Simulation summary

* N1 Pr2 (R-3m), (0001) face: RPA, on RPBE's structures ΔE<sub>ads</sub> of CO at the RPA level -1.72 eV